Simulation summary

WAg2Cu in P4/mmm, no. 123 / LDA / unit cell volume (4 atoms): 58.22 Å³
NbRuMo4 in Cmmm, no. 65 / MS-B86bl / volume of the conventional unit cell (12 atoms): 187.2 Å³
Hf3TiCN3 in P4/mmm, no. 123 / HISS / unit-cell volume: 89.67 Å³ / number of formula units Z: 1
Cr2RhN in R3m, no. 160 / r2SCAN+rVV10 / unit cell volume (hexagonal axes): 123.2 Å³ / number of formula units Z: 3
Ni2Rh2O5 in R-3m, no. 166 / r2SCAN+U / unit cell volume (hexagonal axes, Z = 3): 279.2 Å³ / volume per atom: 10.34 Å³
Y3ScP4 in R-3m, no. 166 / r²SCAN / unit cell volume (hexagonal axes, Z = 3): 525.1 Å³
NaCr(SO4)2 in P-3, no. 147 / r2SCAN+U / volume of the conventional unit cell: 143.9 Å³ / number of atoms in the cell: 12
Sr4Ru2CoNiSi4 in P1, no. 1 / PBEsol / volume of the unit cell: 548.8 Å³ / number of atoms in the cell: 24
Sc2CI2 in P-3m1, no. 164 / r2SCAN+rVV10 / unit-cell volume: 115.6 Å³ / number of formula units Z: 1
In2Al3Sb5 in I-4m2, no. 119 / r²SCAN / unit cell volume: 632.3 Å³ / number of formula units Z: 2
Fe3Cu2ZnAl4 in Pmmm / r²SCAN / cell volume: 123.4 Å³ / number of atoms in the cell: 10
LaAu3Cu2 in P6/mmm, no. 191 / PBEsol / unit cell volume (6 atoms): 109.9 Å³